Simulation summary

At the r2SCAN level, rhombohedral Eu3Pd2 (R-3, rhombohedral) shows a bulk modulus of 39 GPa.
According to r²SCAN+rVV10, triclinic C12H10BiBr3N2 (P-1, triclinic) has a bulk modulus of 18 GPa.
At the r2SCAN level, orthorhombic MnFe2Sn3 (Cmmm, orthorhombic) shows a bulk modulus of 67 GPa.
According to r2SCAN, orthorhombic RaGaSi5 (Pnma, orthorhombic) has a bulk modulus of 72 GPa.
According to r2SCAN, orthorhombic Zr4Al11Ge (Pmmm, orthorhombic) has a bulk modulus of 110 GPa.
According to r²SCAN+rVV10, monoclinic FePdSe4 (C2/m, monoclinic) has a bulk modulus of 53 GPa.
According to r²SCAN+rVV10, tetragonal PrHgSn2 (P4/mmm, tetragonal) has a bulk modulus of 66 GPa.
At the r2SCAN level, SbO2F (Cc) shows a bulk modulus of 74 GPa.
According to r²SCAN+rVV10, triclinic C26H31NO3 (P1, triclinic) has a bulk modulus of 13 GPa.
At the r²SCAN+rVV10 level, tetragonal CaCdF4 (I41/amd, tetragonal) shows a bulk modulus of 105 GPa.
According to SevenNet-0 (machine-learned potential), monoclinic AlIn2GaP3Sb (Pm, monoclinic) has a bulk modulus of 55 GPa.
At the MACE-MPA-0 (machine-learned potential) level, trigonal VCrMo2C2N2 (P-3m1, trigonal) shows a bulk modulus of 391 GPa.
At the r2SCAN level, La4RhH8 (Pm-3m) shows a bulk modulus of 67 GPa.
According to r2SCAN, hexagonal RbAg3Al2 (P6/mmm, hexagonal) has a bulk modulus of 57 GPa.
According to r2SCAN, rhombohedral BaCu2Si (R-3m, rhombohedral) has a bulk modulus of 64 GPa.
At the r2SCAN level, trigonal LaAlSn (P3m1, trigonal) shows a bulk modulus of 59 GPa.
At the r²SCAN+rVV10 level, C14H18N12O8Zn (P-1) shows a bulk modulus of 15 GPa.
At the r2SCAN level, MgHfCuIn (P4mm) shows a bulk modulus of 76 GPa.
According to r²SCAN+rVV10, C16H12MnN2O4 (P-1) has a bulk modulus of 28 GPa.
According to PBEsol, monoclinic B2Al2PAs3 (Cm, monoclinic) has a bulk modulus of 95 GPa.
At the r2SCAN level, tetragonal Sr2MgIr3Sn4 (P-4m2, tetragonal) shows a bulk modulus of 94 GPa.
According to r²SCAN+rVV10, K3Cu3Nb2S8 (C2/c) has a bulk modulus of 21 GPa.
At the PBEsol level, TiSiO4 (I-4) shows a bulk modulus of 106 GPa.
According to PBEsol, tetragonal Lu2Sc2Ag3Al (P-4m2, tetragonal) has a bulk modulus of 85 GPa.